{"formula": "Nb2OTe2", "sg": "P-1", "xc": "r2SCAN+rVV10", "density [g/cm³]": 6.70, "energy above competing phases [meV/atom]": 84, "cohesive energy [eV/atom]": 5.44, "states at Fermi level [per eV per atom]": 0.35}
{"formula": "SnCuAu2Te4", "sg": "I-42m", "xc": "PET-MAD-S 1.6 (machine-learned potential)", "shear modulus (Hill average) [GPa]": 13.52, "Young's modulus (Hill average) [GPa]": 37.42, "elastic constant C11 [GPa]": 62.13, "elastic constant C12 [GPa]": 47.14, "elastic constant C13 [GPa]": 50.45, "elastic constant C33 [GPa]": 65.60}
{"formula": "AlInSb2", "sg": "P-4m2", "xc": "HSEsol, of the electrons alone, at long wavelengths", "birefringence": 0.001, "refractive index": 3.380}
{"formula": "In3La9O2", "sg": "P-3m1", "case": "neutral indium interstitial (In(i)), 28-atom cell", "xc": "BEEF-vdW", "density of states within about 0.4 eV of the Fermi level [states/eV per atom]": 1.014}
{"formula": "Cs2SeF2Br4", "sg": "I4/mmm", "xc": "DFT-PBEsol", "mean electronic relative permittivity": 3.625, "long-wavelength refractive index (mean over directions)": 1.904, "birefringence (extraordinary less ordinary index)": -0.373}
{"formula": "NbCo4Cu", "sg": "F-43m", "xc": "DFT-r2SCAN", "site moments (Nb) [μB]": -0.56, "site moments (Co) [μB]": 1.72, "site moments (Cu) [μB]": -0.05}
{"formula": "NiPtHfO6", "sg": "P42nm", "case": "at 300 K", "xc": "r2SCAN+U", "frequency below which heat is carried in 100 nm grains (50%) [cm-1]": 76, "frequency below which heat is carried in 100 nm grains (90%) [cm-1]": 191}
{"formula": "MnMgO3 ilmenite", "xc": "r2SCAN+U", "net moment [μB per atom]": 0.60}
{"formula": "ScZrN", "sg": "P-6m2", "xc": "DFT-r2SCAN", "plasma frequency [eV]": 2.17, "rms Fermi velocity [×10⁵ m/s]": 3.10, "resistivity times mean free path [×10⁻¹⁶ Ω m²]": 35.3, "lowest plasma frequency [eV]": 1.36, "highest plasma frequency [eV]": 2.48, "resistivity times mean free path along best axis [×10⁻¹⁶ Ω m²]": 29.6}
{"formula": "tetragonal InGaAs2(100) [zincblende (110)] on top of B1 magnesium oxide (100), coincidence cell 2", "xc": "r2SCAN+rVV10", "work of separation [J/m²]": 0.339, "shortest distance across [Å]": 2.93, "interface dipole [eV]": 0.272}
{"formula": "FeCuAg2O4", "sg": "P2/m", "xc": "r2SCAN+U", "electron mass (at 8° from a) [m_e]": 1.2, "electron mass (along b) [m_e]": 1.4, "electron mass (at 8° from the normal to the ab plane) [m_e]": 7.2}
{"formula": "F-43m GaSb(110) on I-42d CuGaS2(110)", "xc": "r2SCAN+rVV10", "work of separation [J/m²]": 0.531, "shortest distance across [Å]": 2.36, "interface dipole [eV]": -0.475}
{"formula": "PbAg4Cl6", "sg": "Cm", "xc": "r2SCAN+rVV10", "electron density of states mass [m_e]": 0.44, "effective density of conduction states at 300 K [per cm³]": 7.3e+18, "distance to the next conduction band [eV]": 0.96, "hole mass [m_e]": 2.6, "hole density of states mass [m_e]": 7.1, "effective density of valence states at 300 K [per cm³]": 4.7e+20}
{"formula": "chalcopyrite GaAgSe2", "sg": "I-42d", "measured": "Debye temperature = 156 K (chalcopyrite)", "xc": "DFT-r2SCAN", "bulk over shear modulus": 3.33, "longitudinal sound speed [km/s]": 3.79, "transverse sound speed [km/s]": 1.75, "mean sound speed [km/s]": 1.98, "Debye temperature [K]": 202, "minimum lattice thermal conductivity [W/(m K)]": 0.48}
{"formula": "(101)-oriented MoW2 surface", "sg": "I4/mmm", "case": "11.9 Å film", "xc": "DFT-r2SCAN", "work function [eV]": 4.07}
{"formula": "Pd4Zr2HfP4", "sg": "Pm", "xc": "DFT-r2SCAN", "shear modulus [GPa]": 67.5, "Young's modulus [GPa]": 176, "Poisson ratio": 0.30, "density [g/cm³]": 8.18, "hydrostatic bulk modulus [GPa]": 147, "universal anisotropy index": 0.27}
{"formula": "PdZrAs", "sg": "P-62m", "xc": "DFT-r2SCAN", "remark": "metallic, and in good metals electrons carry most of the heat", "bulk over shear modulus": 2.59, "longitudinal sound speed [km/s]": 5.16, "transverse sound speed [km/s]": 2.61, "mean sound speed [km/s]": 2.92, "Debye temperature [K]": 336, "minimum lattice thermal conductivity [W/(m K)]": 0.86}
{"formula": "Zn2TeS", "sg": "Cm", "case": "hole carriers", "xc": "HSE06+SOC", "Seebeck coefficient at 900 K (doping 1e+18 per cm³) [μV/K]": 647, "Seebeck coefficient at 900 K (doping 1e+19 per cm³) [μV/K]": 449, "Seebeck coefficient at 900 K (doping 1e+20 per cm³) [μV/K]": 254, "Seebeck coefficient at 900 K (doping 1e+21 per cm³) [μV/K]": 71}
{"formula": "Fe2Ni2BaN4", "sg": "P21/m", "xc": "DFT-r2SCAN", "remark": "the magnetic order is undecided", "largest atomic moment [μB]": 2.57, "magnetisation [T]": 0.04, "size of the spin polarisation at Fermi level [%]": 6}
{"formula": "TaPd4", "sg": "I4/m", "xc": "DFT-r2SCAN", "lowest optical phonon at the zone centre (negative if imaginary) [cm⁻¹]": 112.2}
{"formula": "(011)-oriented Zn2PtMn surface", "sg": "Pmmn", "xc": "DFT-r2SCAN", "surface energy [J/m²]": 1.37}
{"formula": "Sc5SiSe4", "sg": "I4/m", "xc": "DFT-r2SCAN", "shear modulus [GPa]": 51.7, "Young's modulus [GPa]": 128, "Poisson ratio": 0.24, "density [g/cm³]": 4.61, "hydrostatic bulk modulus [GPa]": 83.3, "universal anisotropy index": 0.55}
{"formula": "In4N2PSb", "sg": "P3m1", "case": "-2% biaxial strain in the (0001) plane", "xc": "HSEsol", "theoretical band gap [eV]": 0.00}
{"formula": "Nb2Ca2O7", "sg": "P-1", "case": "at 300 K", "xc": "DFT-r2SCAN", "cubic forces at classical thermal displacements percent of harmonic": 16, "four phonon percent of heat carrying phonons scattering": 10, "tunnelling percent of conductivity": 19}
{"formula": "Fe3YSr2O8", "sg": "P4/mmm", "xc": "r2SCAN+U", "mean electron mass [electron masses]": 3.40}
{"formula": "V2TiO4", "sg": "Cmmm", "xc": "r2SCAN+U", "density [g/cm³]": 4.59}
{"formula": "orthorhombic strontium pyrotantalate (010) on top of tetragonal tin dioxide (100)", "xc": "r2SCAN+rVV10", "work of separation [J/m²]": 0.520, "shortest distance across [Å]": 2.53, "interface dipole [eV]": -0.517}
{"formula": "Mg5AuZn4", "sg": "P4/mmm", "xc": "DFT-r2SCAN", "states at Fermi level with spin-orbit coupling [per eV per atom]": 0.29}
{"formula": "Ba3Te2Se", "sg": "P-3m1", "xc": "r2SCAN+SOC", "undoped Seebeck coefficient (900 K) [μV/K]": -495}
{"formula": "Ir2NbTiCa", "sg": "I-4m2", "xc": "DFT-r2SCAN", "field gradient Vzz (Ca) [×10²¹ V/m²]": 1.86, "field gradient's asymmetry (Ca)": 0.00, "quadrupole coupling size (Ca) [MHz]": 1.84, "highest NQR line (Ca) [MHz]": 0.394, "field gradient Vzz (Ti) [×10²¹ V/m²]": 4.82, "field gradient's asymmetry (Ti)": 0.00}
{"formula": "InAgMg2", "sg": "I4/mmm", "xc": "DFT-r2SCAN", "resistivity times mean free path along worst axis [×10⁻¹⁶ Ω m²]": 11.4}
{"formula": "MoIr2Si3", "sg": "Pmc21", "xc": "DFT-r2SCAN", "volume [Å³ per atom]": 14.5}